formula & space group & case & method & remark & result \\
\hline
Rb3Y2ScTe6 & C2/m & - & r2SCAN shifted to the HSE06 gap with spin–orbit coupling & - & index of refraction at 589 nm for light polarized perpendicular to the ab-plane 2.57; refractive index n$_{b}$ at 589 nm 2.90; refractive index at 589 nm for light polarized along a 2.90 \\
B$_{2}$CdO$_{6}$Sr$_{2}$ & C2/m & - & r2SCAN shifted to the HSE06 gap & - & direct absorption onset at α = 1 μm⁻¹ 5.82 eV; calculated excess of the optical onset over the energy gap 0.87 eV; direct absorption onset at α = 10 μm⁻¹ 6.88 eV; direct absorption coefficient at 589 nm 0.00 per μm; ideal solar cell efficiency η (thickness L = 0.5 μm, direct absorption) 0.0 % \\
InGaTe$_{2}$ (indium gallium telluride) & P-3m1 & free-standing 2D crystal, 3 ML & r2SCAN+D3(BJ) & - & cleavage energy 0.25 J/m^2 \\
As$_{4}$Ga$_{2}$SiZn & I-42m & $\mathrm{H_{i}}$ defect & r2SCAN with HSE06 band edges & - & charge-state transition level (+1/−1) referenced to the VBM 0.75 eV; charge-state transition level (+1/−1) under the CBM 0.93 eV \\
intermetallic Au$_{7}$Al$_{3}$ & P6$_{3}$mc & - & r2SCAN & - & DOS at E$_{F}$ with SOC 0.31 per eV per atom \\
Ge$_{2}$S$_{5}$Sb$_{2}$ & P-3m1 & hole-type charge carriers & r2SCAN with spin–orbit coupling & The undoped crystal's own electrons and holes change the coefficient by 10 μV/K or more up to 10²⁰ per cm³ at 300 K, up to 10²⁰ at 600 K and up to 10²¹ at 900 K, and the second set's often at heavier doping and lower temperature too. Those values, of which some even have their sign reversed, hang on the overlap, and on giving electrons and holes the same relaxation time. r2SCAN can close a real gap. HSE06 gives these bands a gap of 0.07 eV & maximum S²σ/τ at 600 K 3.3 ×10¹⁰ W/(m K² s) \\
MnPdSb$_{4}$ (manganese palladium antimonide) & P2/m & - & r2SCAN & - & shear modulus G 28.8 GPa; elastic modulus (E) 75.0 GPa; ν 0.30; ρ$_{calc}$ 7.45 g/cc; hydrostatic bulk modulus 60.6 GPa; Ranganathan–Ostoja-Starzewski anisotropy index 3.5 \\
BaF$_{2}$ (111) (Fm-3m)/Ir (110) (Fm-3m) junction & - & - & r2SCAN+rVV10 & this method missed its lab check & out-of-plane electronic dielectric constant of the film 2.30 \\
intermetallic K$_{2}$Pt & Fm-3m & - & r2SCAN & - & centre of the most intense infrared absorption band 95 cm^-1; intensity of the strongest IR band 178 km/mol; total integrated IR intensity 178 km/mol; highest longitudinal-optic (LO) polar mode frequency 122 cm^-1 \\
UZr$_{2}$F$_{11}$ (uranium zirconium fluoride) & Ibam & - & r2SCAN+U & - & E$_{f}$ -4.04 eV atom⁻¹ \\
intermetallic Ag$_{2}$InSn & P4/mmm & - & r2SCAN & - & occupation n_4d per Ag atom 9.8; centroid of the occupied Ag 4d PDOS (E$_{F}$ = 0) -5.15 eV; occupation n_5s per In atom 1.3; centroid of the occupied In 5s PDOS (E$_{F}$ = 0) -5.47 eV; occupation n_5p per In atom 2.2; centroid of the occupied In 5p PDOS (E$_{F}$ = 0) -3.87 eV \\
Ca$_{2}$ZnRhO$_{5}$ (calcium zinc rhodium oxide) & Cmc2$_{1}$ & - & HSE06 & - & calculated energy band gap 1.26 eV \\
Pd$_{2}$B (101) (Pnnm)/GaN (11-20) (P6$_{3}$mc) junction & - & - & r2SCAN+rVV10 & - & minimum atom–atom distance between film and substrate 2.15 Å; interfacial dipole energy 0.32 eV \\
YPtCrO$_{6}$ (yttrium platinum chromium oxide) & P-31c & - & HSE06 & - & calculated smallest direct band-gap energy E$_{g}$,dir 0.85 eV \\
Cl$_{3}$Cs$_{3}$Ge$_{2}$I$_{4}$ & Imm2 & - & r2SCAN+rVV10 & - & principal EFG component V$_{zz}$ at the Ge site -4.58 ×10²¹ V/m²; asymmetry parameter of the electric field gradient at Ge 0.62; Ge quadrupolar coupling magnitude 21.7 MHz; highest Ge NQR frequency 3.50 MHz \\
BiGeO$_{6}$Sb & P312 & - & r2SCAN & - & Bi root mean square displacement (1D RMSD) at 298 K 0.078 Å; Ge root mean square displacement (1D RMSD) at 298 K 0.063 Å; Sb root mean square displacement (1D RMSD) at 298 K 0.060 Å; O root mean square displacement (1D RMSD) at 298 K 0.080 Å \\